DFT results

BaCuSi2P3 in P21/m, electrons
functional: HSE06+SOC
peak thermoelectric power factor per relaxation time at 300 K: 3.9 ×10¹⁰ W/(m K² s)
peak thermoelectric power factor per relaxation time at 600 K: 9.6 ×10¹⁰ W/(m K² s)
peak thermoelectric power factor per relaxation time at 900 K: 16 ×10¹⁰ W/(m K² s)